crystal	symmetry	system	functional	mean distance from Se to its 2 nearest neighbours [Å]
CsAuSeS	Pmc21	2 + 2 superlattice	HSE06	2.466